paraelectric SbSI (Pnma), Cd substituting for Sb, 1 in 8 by r²SCAN+D3(BJ) => a 8.681 Å, b-axis length 4.008 Å, length of lattice vector c 10.42 Å, average distance from the dopant site to its 3 nearest neighbors 2.676 Å, relative change in volume per atom 0.032 %
Pt12Pd3Ga (P4/mmm) by DFT-r2SCAN => a 3.927 Å, length of lattice vector c 15.67 Å